{"compound": "Lu3Au3Sb4", "space_group": "I-43d, No. 220", "system": "at a temperature of 300 K", "method": "r²SCAN", "median heat-carrier MFP [nm]": 37, "median v_g (heat carriers) [km s⁻¹]": 1.6, "median lifetime of heat-carrying phonons [ps]": 20}
{"compound": "defect chalcopyrite manganese gallium sulfide", "system": "at a temperature of 600 K", "method": "r²SCAN", "median heat-carrier MFP [nm]": 54, "median v_g (heat carriers) [km s⁻¹]": 2.7, "median lifetime of heat-carrying phonons [ps]": 18}
{"compound": "CuSbS3", "space_group": "R-3", "system": "at 600 K", "method": "r2SCAN+rVV10", "median heat-carrier MFP [nm]": 59, "median v_g (heat carriers) [km s⁻¹]": 3.1, "median lifetime of heat-carrying phonons [ps]": 17}
{"compound": "6H-A phase of Ba3NiSb2O9", "system": "at a temperature of 300 K", "method": "r2SCAN+U", "median heat-carrier MFP [nm]": 11, "median v_g (heat carriers) [km s⁻¹]": 2.6, "median lifetime of heat-carrying phonons [ps]": 3.8}
{"compound": "PdPtF6", "space_group": "P21/c, No. 14", "system": "at a temperature of 300 K", "method": "r²SCAN", "median heat-carrier MFP [nm]": 31, "median v_g (heat carriers) [km s⁻¹]": 2.7, "median lifetime of heat-carrying phonons [ps]": 11}
{"compound": "A15 wolfram", "system": "at a temperature of 600 K", "method": "r²SCAN", "median heat-carrier MFP [nm]": 56, "median v_g (heat carriers) [km s⁻¹]": 2.3, "median lifetime of heat-carrying phonons [ps]": 24}
{"compound": "K2CdSn", "space_group": "Cmcm, No. 63", "system": "at a temperature of 300 K", "method": "r²SCAN", "median heat-carrier MFP [nm]": 13, "median v_g (heat carriers) [km s⁻¹]": 1.4, "median lifetime of heat-carrying phonons [ps]": 7.7}
{"compound": "MgP2", "space_group": "Cmce", "system": "at 300 K", "method": "r²SCAN", "median heat-carrier MFP [nm]": 26, "median v_g (heat carriers) [km s⁻¹]": 3.8, "median lifetime of heat-carrying phonons [ps]": 6.6}
{"compound": "Ba2(C3O3N3)(OCN)", "space_group": "P-1, No. 2", "system": "at a temperature of 300 K", "method": "r²SCAN", "median heat-carrier MFP [nm]": 15, "median v_g (heat carriers) [km s⁻¹]": 2.3, "median lifetime of heat-carrying phonons [ps]": 4.9}
{"compound": "Nb3Sb2Te5", "space_group": "I-43m, No. 217", "system": "at a temperature of 300 K", "method": "r²SCAN", "median heat-carrier MFP [nm]": 120, "median v_g (heat carriers) [km s⁻¹]": 2.7, "median lifetime of heat-carrying phonons [ps]": 34}
{"compound": "LaMn2SiN", "space_group": "Cmcm", "system": "at 300 K", "method": "r²SCAN", "median heat-carrier MFP [nm]": 70, "median v_g (heat carriers) [km s⁻¹]": 3.0, "median lifetime of heat-carrying phonons [ps]": 21}
{"compound": "CaSnRuO6", "space_group": "P-31c", "system": "at 600 K", "method": "r²SCAN", "median heat-carrier MFP [nm]": 14, "median v_g (heat carriers) [km s⁻¹]": 2.7, "median lifetime of heat-carrying phonons [ps]": 4.8}
{"compound": "LiBeP", "space_group": "P4/nmm, No. 129", "system": "at a temperature of 600 K", "method": "r²SCAN", "median heat-carrier MFP [nm]": 5.3, "median v_g (heat carriers) [km s⁻¹]": 4.5, "median lifetime of heat-carrying phonons [ps]": 1.3}
{"compound": "AgIn3Sb2Te2", "space_group": "P-4m2, No. 115", "system": "at a temperature of 300 K", "method": "r2SCAN+rVV10", "median heat-carrier MFP [nm]": 33, "median v_g (heat carriers) [km s⁻¹]": 1.5, "median lifetime of heat-carrying phonons [ps]": 24}
{"compound": "3R-molybdenum sulfoselenide", "system": "at a temperature of 600 K", "method": "r2SCAN+rVV10", "median heat-carrier MFP [nm]": 66, "median v_g (heat carriers) [km s⁻¹]": 3.2, "median lifetime of heat-carrying phonons [ps]": 15}
{"compound": "MgNi2AsO6", "space_group": "P1, No. 1", "system": "at a temperature of 300 K", "method": "r2SCAN+U", "median heat-carrier MFP [nm]": 61, "median v_g (heat carriers) [km s⁻¹]": 4.1, "median lifetime of heat-carrying phonons [ps]": 13}
{"compound": "vacancy-ordered double perovskite rubidium hexachlorotitanate(IV)", "space_group": "Fm-3m, No. 225", "system": "at a temperature of 300 K", "method": "r2SCAN+rVV10", "median heat-carrier MFP [nm]": 6.7, "median v_g (heat carriers) [km s⁻¹]": 1.8, "median lifetime of heat-carrying phonons [ps]": 3.3}
{"compound": "Ca2InOsO6", "space_group": "P21/c", "system": "at 600 K", "method": "r²SCAN", "median heat-carrier MFP [nm]": 16, "median v_g (heat carriers) [km s⁻¹]": 3.1, "median lifetime of heat-carrying phonons [ps]": 4.2}
{"compound": "Sr5CaSe6", "space_group": "C2/m, No. 12", "system": "at a temperature of 300 K", "method": "r2SCAN+rVV10", "median heat-carrier MFP [nm]": 37, "median v_g (heat carriers) [km s⁻¹]": 2.2, "median lifetime of heat-carrying phonons [ps]": 17}
{"compound": "lithium iron(III) diphosphate", "space_group": "P21, No. 4", "system": "at a temperature of 300 K", "method": "r2SCAN+U", "median heat-carrier MFP [nm]": 39, "median v_g (heat carriers) [km s⁻¹]": 3.4, "median lifetime of heat-carrying phonons [ps]": 11}
{"compound": "Sr2CaP4", "space_group": "Fdd2, No. 43", "system": "at a temperature of 300 K", "method": "r2SCAN+rVV10", "median heat-carrier MFP [nm]": 44, "median v_g (heat carriers) [km s⁻¹]": 2.9, "median lifetime of heat-carrying phonons [ps]": 14}
{"compound": "ZrSi2O6", "space_group": "C2/c, No. 15", "system": "at a temperature of 300 K", "method": "r²SCAN", "median heat-carrier MFP [nm]": 41, "median v_g (heat carriers) [km s⁻¹]": 3.4, "median lifetime of heat-carrying phonons [ps]": 11}
{"compound": "NiRhTeO6", "space_group": "P42nm, No. 102", "system": "at a temperature of 600 K", "method": "r2SCAN+U", "median heat-carrier MFP [nm]": 36, "median v_g (heat carriers) [km s⁻¹]": 3.8, "median lifetime of heat-carrying phonons [ps]": 8.5}
{"compound": "distrontium iridium tetroxide", "space_group": "I41/acd, No. 142", "system": "at a temperature of 300 K", "method": "r²SCAN", "median heat-carrier MFP [nm]": 17, "median v_g (heat carriers) [km s⁻¹]": 2.5, "median lifetime of heat-carrying phonons [ps]": 5.9}
{"compound": "Sr2YbTaO6", "space_group": "P21/c, No. 14", "system": "at a temperature of 300 K", "method": "r²SCAN", "median heat-carrier MFP [nm]": 26, "median v_g (heat carriers) [km s⁻¹]": 2.7, "median lifetime of heat-carrying phonons [ps]": 10}
{"compound": "alpha-cristobalite GeO2", "space_group": "P41212", "system": "at 300 K", "method": "r²SCAN", "median heat-carrier MFP [nm]": 16, "median v_g (heat carriers) [km s⁻¹]": 2.8, "median lifetime of heat-carrying phonons [ps]": 6.4}
{"compound": "YNbN2", "space_group": "P63/mmc", "system": "at 600 K", "method": "r²SCAN", "median heat-carrier MFP [nm]": 61, "median v_g (heat carriers) [km s⁻¹]": 3.5, "median lifetime of heat-carrying phonons [ps]": 17}
{"compound": "defect chalcopyrite zinc gallium sulfide", "space_group": "I-4, No. 82", "system": "at a temperature of 300 K", "method": "r²SCAN", "median heat-carrier MFP [nm]": 180, "median v_g (heat carriers) [km s⁻¹]": 2.9, "median lifetime of heat-carrying phonons [ps]": 57}
{"compound": "FeGe", "space_group": "C2/m", "system": "at 300 K", "method": "r²SCAN", "median heat-carrier MFP [nm]": 11, "median v_g (heat carriers) [km s⁻¹]": 2.4, "median lifetime of heat-carrying phonons [ps]": 4.6}
{"compound": "Sr3Ta6Si4O26", "space_group": "P-62m", "system": "at 300 K", "method": "r²SCAN", "median heat-carrier MFP [nm]": 1.7, "median v_g (heat carriers) [km s⁻¹]": 2.2, "median lifetime of heat-carrying phonons [ps]": 0.76}
{"compound": "NdCrOS2", "space_group": "C2/m", "system": "at 600 K", "method": "r²SCAN", "median heat-carrier MFP [nm]": 21, "median v_g (heat carriers) [km s⁻¹]": 2.8, "median lifetime of heat-carrying phonons [ps]": 7.1}
{"compound": "CaGeSeO6", "space_group": "P-31c", "system": "at 600 K", "method": "r²SCAN", "median heat-carrier MFP [nm]": 15, "median v_g (heat carriers) [km s⁻¹]": 3.7, "median lifetime of heat-carrying phonons [ps]": 4.2}